DFT results

Formula & Symmetry & Case & Theory & Remark & Result \\
\hline
Ta$_2$N & P$\bar{3}$1m & +0.75% equibiaxial strain in (0001) & PBEsol & - & mean atomic volume 13.2 A^3/atom \\
hexagonal-diamond Ge & P6$_3$/mmc & +1.6% equibiaxial strain in (0001) & GFN1-xTB (tight binding) & - & energy relative to the unstrained structure 5.343 meV/atom; ⟨σ$_∥$⟩ (tension positive) 2.156 GPa \\
V5Zn2C3 & R-3m & - & r²SCAN & - & interband ε$_2$ at 3 eV 14; interband ε$_2$ at 5 eV 11 \\
Cu2ZrSeS2 & C2/m & holes & r²SCAN+SOC & The undoped crystal's own electrons and holes change the coefficient by 10 μV/K or more up to 10¹⁸ per cm³ at 600 K and up to 10¹⁹ at 900 K, and the second set's often at heavier doping and lower temperature too. Those values hang on the gap, and on giving electrons and holes the same relaxation time. r2SCAN usually makes a gap too narrow. HSE06 gives these bands a gap of 1.23 eV & thermoelectric power at 900 K and a carrier density of 1e+19 cm⁻³ 413 uV/K; thermoelectric power at 900 K and a carrier density of 1e+20 cm⁻³ 303 uV/K; thermoelectric power at 900 K and a carrier density of 1e+21 cm⁻³ 153 uV/K \\
polar orthorhombic HfO$_2$ & Pca2$_1$ & hafnium vacancy (V$_{Hf}$) & HSE06 & v_Hf(-4) may not be converged; v_Hf can rearrange into a lower defect & total magnetic moment in charge state -4 0 μ_B \\
SnSb$_4$Te$_7$ & P$\bar{3}$m1 & - & r²SCAN+rVV10 shifted to the HSE06 gap & - & calculated absorption onset energy minus bandgap 0.14 eV; photon energy hν at the 10 per micron onset of direct absorption 0.90 eV; direct-transition absorption coefficient α(589 nm) 120 per μm; ideal solar cell efficiency η (thickness L = 0.5 μm, direct absorption) 10.0 % \\
Hf$_3$B$_4$ & Immm & - & r²SCAN & - & ħω_p 4.4 eV; rms electron speed at E$_F$ 0.61 ×10⁶ m/s; density of states at the Fermi level for both spins 0.23 per eV per atom; Eliashberg coupling constant λ 0.25; transport electron-phonon coupling constant 0.29; phonon energy at which the cumulative transport electron-phonon coupling reaches half its total 21 meV \\
BaNa$_4$Sb$_2$ & R$\bar{3}$m & - & r²SCAN+rVV10 & - & mean atomic volume 31.1 A^3/atom \\
Bi$_3$Li$_4$ & Immm & - & r²SCAN & - & minimum plasma energy over polarizations 4.31 eV; E$_p$,mid/E$_p$,max of the three principal plasma energies 0.57; solar-weighted absorptance of a planar surface 33 %; visible light transmittance of a film 10 nm thick 39 %; LSPR quality factor −ε′/ε″ (λ = 633 nm) 0.47; R(633 nm) 53 % \\
RhGa3 & Cmcm & - & r²SCAN & - & electric field gradient V$_{zz}$ at Rh 4.94 ×10²¹ V/m²; Rh quadrupolar asymmetry parameter η$_Q$ 0.02 \\
HgZn3STe3 & R3m & - & HSE06 & - & enthalpy of formation -0.53 eV atom⁻¹ \\
BaMgTe2 & Cmcm & - & PBEsol & - & lowest ω$_{opt}$(Γ) (< 0 if imaginary) -39.17 cm-1; average high-frequency dielectric constant 6.600; long-wavelength refractive index n$_∞$ averaged over polarisation directions 2.569 \\
Ac$_3$Si$_2$S$_8$I & C2/c & sulfur-on-iodine antisite (S$_{I}$) & r²SCAN+rVV10 with HSE06 band edges & - & transition level (+1/-1) above E$_v$ 1.43 eV; transition level (+1/-1) below E$_c$ 2.57 eV \\
K$_2$S$_3$ & Cmc2$_1$ & - & r²SCAN+rVV10 & - & specific heat capacity at constant volume c$_V$ (T = 298 K) 0.662 J/g·K \\
InSb(110) [F$\bar{4}$3m]/MgWO$_4$(010) [P2/c] heterointerface & - & - & r²SCAN+rVV10 with HSE06 band edges & - & barrier height for holes going from InSb to MgWO$_4$ 3.18 eV; barrier height for electrons going from MgWO$_4$ to InSb -1.54 eV \\
In$_3$ScMg$_2$ & Cmmm & same cell size and shape as Mg$_2$YIn$_3$ & PBEsol & - & average nearest-neighbor distance 3.159 Å; ⟨d⟩ from the Sc site to its 12 NNs 3.192 Å \\
Zn$_9$LaCa$_2$ & R$\bar{3}$m & - & r²SCAN & - & number of electrons in occupied 5d states per La atom 3.2; band center ε_5d − E$_F$ of occupied La states -2.20 eV; number of electrons in occupied 4f states per La atom 0.2; band center ε_4f − E$_F$ of occupied La states -1.33 eV; number of electrons in occupied 3d states per Zn atom 10; band center ε_3d − E$_F$ of occupied Zn states -7.49 eV \\
ScAuCaTe$_3$ & Cmcm & - & r²SCAN+rVV10 & - & shortest Au–Te bond length 2.70 Å; shortest Sc–Te bond length 2.95 Å; shortest Ca–Te bond length 3.27 Å \\
Ga$_2$BaTe$_4$ & P4/nbm & - & r²SCAN+rVV10 & - & mean atomic volume 34.7 A^3/atom \\
Al$_2$Ag$_3$La & P6/mmm & - & HSE12s & - & electronic density of states near the Fermi level (within about 0.2 eV) 0.513 states/eV per atom \\
LiZnGaN2 & P-4m2 & - & HSE06 & - & calculated lowest direct bandgap 2.16 eV; calculated band-gap energy (incl. SOC) 2.16 eV; mass density 5.49 g/cm³; signed distance to the hull of all other phases (positive above) 138 meV/atom \\
BaPdPb3 & I4mm & - & vdW-DF-C09 & - & mean atomic volume 29.6 A^3/atom \\
BiAl2S4 & P4/nnc & interstitial H & DD-RSH-CAM & further charges may be stable & transition level (+1/-1) above E$_v$ 2.60 eV; transition level (+1/-1) below E$_c$ 1.22 eV \\
V$_2$Te$_2$O$_9$ & Fdd2 & p-type conduction & r²SCAN+SOC & - & thermoelectric power at 900 K and a carrier density of 1e+18 cm⁻³ 777 uV/K; thermoelectric power at 900 K and a carrier density of 1e+19 cm⁻³ 578 uV/K; thermoelectric power at 900 K and a carrier density of 1e+20 cm⁻³ 380 uV/K; thermoelectric power at 900 K and a carrier density of 1e+21 cm⁻³ 181 uV/K \\